Calculated properties

1. Li3As [Pm-3n, cubic]: WC cell volume 118.0 Å³, number of atoms in the cell 8
2. TiHfIn [P4/nmm, tetragonal]: MACE-MPA-0 (machine-learned potential) conventional cell volume 128.9 Å³, number of atoms in the cell 6
3. InGa2Al [R-3m, rhombohedral]: HSE06 hybrid DFT cell volume (hexagonal axes) 241.8 Å³, number of formula units Z 3, volume per atom 20.15 Å³
4. Ag2InGaSe2Te2 [C2, monoclinic]: r²SCAN+rVV10 cell volume V 460.7 Å³, number of formula units Z 2, volume per atom 28.80 Å³
5. CdCr2TiO6 [R3, rhombohedral]: DFT (PBEsol) conventional cell volume (hexagonal axes, Z = 3) 311.2 Å³
6. LaCuSi2 [R-3m, rhombohedral]: DFT (PBEsol) volume of the conventional unit cell (hexagonal axes, Z = 3) 221.2 Å³
7. AgRh [P4/mmm]: DFT (PBE) volume of the unit cell (2 atoms) 31.95 Å³, volume per atom 15.97 Å³
8. Cu2GeSSe2 [Imm2]: DFT (PBEsol) unit cell volume 240.7 Å³, number of formula units Z 2
9. RbLiTe [P4/nmm, tetragonal]: DFT (PBEsol) unit-cell volume 187.8 Å³, number of formula units Z 2
10. NaAgIBr [R3m, rhombohedral]: WC volume of the unit cell (hexagonal axes, 12 atoms) 327.5 Å³
11. MgBi2HfO6 [R3, rhombohedral]: r2SCAN meta-GGA unit-cell volume (hexagonal axes, 30 atoms) 406.5 Å³, volume per atom 13.55 Å³
12. L12 FePt3: PET-OMat-S (machine-learned potential) (remark: not the ground state) volume of the conventional unit cell 59.62 Å³, number of formula units Z 1
13. BeAl2O4 [P21/m, monoclinic]: r2SCAN meta-GGA volume of the unit cell 144.1 Å³, number of formula units Z 2, volume per atom 10.29 Å³
14. Y4ZrTiZn6 [C2/m, monoclinic]: r2SCAN meta-GGA volume of the unit cell 498.4 Å³, number of formula units Z 2, volume per atom 20.77 Å³
15. Pu [I4/mmm, tetragonal]: MS1 unit-cell volume 37.28 Å³, number of atoms in the cell 2
16. ZnAlSbTe [P3m1]: r²SCAN+rVV10 unit-cell volume (Z = 1) 114.7 Å³
17. Na2Ni2B12O21 [C2/c]: r²SCAN+U unit cell volume (148 atoms) 1450 Å³
18. Fe2GaC [P63/mmc, hexagonal]: r2SCAN meta-GGA unit cell volume 84.40 Å³, number of formula units Z 2
19. Au2ZnSiSe4 [I-4, tetragonal]: LC-ωPBE cell volume (Z = 2) 366.9 Å³
20. rynersonite (CaTa2O6): HSE06 hybrid DFT conventional cell volume 448.2 Å³, number of formula units Z 4, volume per atom 12.45 Å³
21. Ni2Cu [I4/mmm, tetragonal]: DFT (PBEsol) unit cell volume (6 atoms) 76.40 Å³
22. rock-salt HfC [Fm-3m]: r²SCAN-L unit cell volume 100.6 Å³, number of formula units Z 4, volume per atom 12.58 Å³
23. In2GaP3 [Imm2, orthorhombic]: DFT (PBE) conventional cell volume 293.5 Å³, number of formula units Z 2
24. monoclinic MoO2: SCAN cell volume (12 atoms) 131.2 Å³